PET-OMat-S (machine-learned potential) gives ScNbCo<sub>2</sub> (space group P4/mmm, #123) a cell volume of 60.84 Å³ and a number of formula units Z of 1.